Within r2SCAN+rVV10 with HSE06 band edges, the point defect V_Te in ordered MgTe0.5Se0.5 (space group Cm) (site 2a at 0.67 0 0.53, in the growth that favours it most) (remark: further charges may be stable) is found to have a charge-state +2 formation energy (E_F at the VB maximum) of -1.04 eV, a charge-state +1 formation energy (E_F at the VB maximum) of 0.49 eV, a charge-state 0 formation energy (E_F at the VB maximum) of 1.96 eV, a charge-state -1 formation energy (E_F at the VB maximum) of 4.82 eV and a charge-state -2 formation energy (E_F at the VB maximum) of 8.34 eV. Within r2SCAN, TaNb4Mo5 (space group P4/mmm) is found to have a reflectance at 450 nm of 56 %, a reflectance at 550 nm of 53 %, a reflectance at 633 nm of 57 % and a reflectance at 650 nm of 58 %. Conduction-band electrons in cubic CdIn2S4 was studied in HSE06+SOC, where its maximum PF/τ at room temperature equals 1.5 ×10¹⁰ W/(m K² s), its maximum PF/τ at 600 K equals 4.2 ×10¹⁰ W/(m K² s) and its maximum PF/τ at 900 K equals 8.9 ×10¹⁰ W/(m K² s). NaAgGa2O4 (space group I-4) was studied in HSE06, where its calculated energy band gap equals 2.48 eV. ZrS3 on SnS was studied in r2SCAN+rVV10 with HSE06 band edges, where its conduction band offset of ZrS3 with respect to SnS equals -1.52 eV. Within r2SCAN, CmFeC2 (space group Amm2) is found to have a plasma frequency ω_p of 0.71 eV, an rms Fermi velocity ⟨v_F²⟩^(1/2) of 1.63 ×10⁵ m/s, a ρ·λ of 170 ×10⁻¹⁶ Ω m², a lowest free-carrier plasma energy of 0.53 eV, a maximum plasma frequency of 0.84 eV and a ρλ along the most favorable axis of 123 ×10⁻¹⁶ Ω m². Within r2SCAN, Ni14CuSi (space group Amm2) is found to have an electric field gradient V_zz at Cu of 3.21 ×10²¹ V/m², a η_Q(Cu) of 0.44, an abs(C_Q) for Cu of 17.1 MHz, a highest Cu NQR frequency of 8.81 MHz, an electric field gradient V_zz at Si of 1.00 ×10²¹ V/m² and a η_Q(Si) of 0.40. Ni3Pt13 (space group Amm2) was studied in r2SCAN, where its N(E_F) equals 1.11 per eV per atom. Within r2SCAN+SOC, ZrAl3 (space group Pm-3m) (at 12 GPa) is found to have a density of states N(E) averaged over approximately E_F ± 0.2 eV of 0.387 states/eV per atom. Within r2SCAN+SOC, hole transport in ullmannite-type IrSbS is found to have a Seebeck coefficient at 900 K and a carrier concentration of 1e+18 cm⁻³ of 718 μV K⁻¹, a Seebeck coefficient at 900 K and a carrier concentration of 1e+19 cm⁻³ of 521 μV K⁻¹, a Seebeck coefficient at 900 K and a carrier concentration of 1e+20 cm⁻³ of 325 μV K⁻¹ and a Seebeck coefficient at 900 K and a carrier concentration of 1e+21 cm⁻³ of 146 μV K⁻¹. CoRhPt2 (space group P4mm) was studied in r2SCAN+SOC, where its MAE per unit volume equals 3.20 MJ/m³, its magnetic anisotropy energy (MAE) equals 1.1 meV per magnetic atom, its anisotropy field B_a equals 9.9 T, its dimensionless magnetic hardness (κ) equals 2.47, its upper limit of the energy product equals 131 kJ/m³ and its spin magnetisation equals 0.81 T. ZrCu2Hg (space group Fm-3m) was studied in HSE12, where its lowest optical phonon frequency at Γ (imaginary shown as negative) equals 126.6 cm⁻¹.